First-principles data

Formula; Space group; Functional; Remark; Result
C26H12F6N2S4; P-1; PET-MAD-S 1.6+D3(BJ) (machine-learned potential); doubtful: the cell isn't fully relaxed; "volume of the unit cell 1122 Å³; number of formula units Z 2"
zinc beryllium selenide (ZnBe3Se4); #156; r²SCAN+rVV10; -; "volume of the unit cell 147.2 Å³; number of atoms in the cell 8"
Ag4TeO5; #79; PBEsol; -; "cell volume V 267.7 Å³; number of atoms in the cell 20"
Y6AsPSb4; #65; CHGNet 0.3.0 (machine-learned potential); -; unit cell volume (Z = 2) 673.9 Å³
cadmium sulfide (CdS); #194; revPBE; -; "unit cell volume (4 atoms) 86.91 Å³; volume per atom 21.73 Å³"
Ni3Au3Pd2 intermetallic; #21; PBEsol; -; "cell volume (Z = 2) 224.7 Å³; volume per atom 14.04 Å³"
ZnMg7SeTe7; #25; r2SCAN; -; conventional cell volume (16 atoms) 513.9 Å³
SrPdO3; R-3c; r2SCAN; -; "cell volume V (hexagonal axes, 30 atoms) 369.9 Å³; volume per atom 12.33 Å³"
KHfO5As; #33; r2SCAN; -; "cell volume (Z = 8) 1043 Å³; volume per atom 16.30 Å³"
TaHfCN; #123; r2SCAN; -; unit cell volume (Z = 1) 45.48 Å³
K4S2CO3; #187; r2SCAN; -; cell volume (Z = 1) 225.5 Å³
Ir2CuAgAl4 intermetallic; #21; PET-OMat-S (machine-learned potential); -; "volume of the unit cell 228.2 Å³; number of atoms in the cell 16"
PdC2N2; #43; r²SCAN+rVV10; -; "conventional cell volume (Z = 8) 680.4 Å³; volume per atom 17.01 Å³"
rubidium osmium oxide (Rb2Os2O9); #166; r2SCAN; -; conventional cell volume (hexagonal axes, Z = 3) 803.8 Å³
Pd3Fe intermetallic; #225; MACE-MPA-0 (machine-learned potential); -; "unit cell volume 240.3 Å³; number of formula units Z 4; volume per atom 15.02 Å³"
Zn2BVAs4; #82; PBEsol; -; "cell volume V 310.8 Å³; number of atoms in the cell 16"
Ba3Pd4Al7 intermetallic; #12; r2SCAN; -; "cell volume 642.0 Å³; number of formula units Z 2; volume per atom 22.93 Å³"
palladium gold molybdenum telluride (Pd2Au2MoTe5); #123; r²SCAN+rVV10; -; volume of the conventional unit cell (Z = 1) 228.0 Å³
potassium platinum phosphide (KPt2P2); #139; HSE06; -; cell volume (10 atoms) 223.3 Å³
CaTa2O6; P-31m; r2SCAN; -; cell volume V (Z = 1) 119.6 Å³
beta-Ca2SiO4; #14; r2SCAN; -; "unit cell volume (28 atoms) 343.0 Å³; volume per atom 12.25 Å³"
tantalum tungsten titanium carbide (Ta2WTiC4); #119; PET-MAD-S 1.6 (machine-learned potential); -; unit cell volume (16 atoms) 170.4 Å³
Al2W3 intermetallic; #12; EAM (force field); -; "volume of the unit cell 170.7 Å³; number of atoms in the cell 10"
magnesium beryllium fluoride (MgBeF4); #141; HSE06; -; unit cell volume (Z = 4) 233.3 Å³